First-principles data

DFT-PBEsol predicts that K$_7$NaS$_4$ [P$\bar{4}$3m] has a one-third of the trace of the high-frequency dielectric tensor of 3.228, a mean linear thermal expansivity at 300 K of 28.27 ppm/°C, an average Grüneisen parameter at 300 K of 1.410, a constant-pressure heat capacity (Cp) at 300 K of 299.3 J/(mol K), an entropy (298.15 K) of 468.6 J/(mol K) and a directionally averaged long-wavelength refractive index of 1.796.